Computed values

Crystal & Space group & Case & Theory & Remark & Result \\
\hline
cubic CaF$_2$ & - & complex formed by the F self-interstitial and a Na dopant on a Ca site ($\mathrm{F_{i}}$–$\mathrm{Na_{Ca}}$) & PBE0 & the host may rearrange around F_i(+1) & binding energy of the complex for $\mathrm{Na_{Ca}}$[0] + $\mathrm{F_{i}}$[+] -> ($\mathrm{Na_{Ca}}$–$\mathrm{F_{i}}$)[+] (energy cost of separating the pair) 0.52 eV \\
monoclinic HfO$_2$ & P2$_1$/c, monoclinic & complex formed by a Mg dopant on a Hf site and a Ba dopant on a Hf site ($\mathrm{Mg_{Hf}}$–$\mathrm{Ba_{Hf}}$) & PBE0 & - & binding energy of the complex for $\mathrm{Ba_{Hf}}$[2-] + $\mathrm{Mg_{Hf}}$[2-] -> ($\mathrm{Ba_{Hf}}$–$\mathrm{Mg_{Hf}}$)[4-] (energy cost of separating the pair) -0.30 eV \\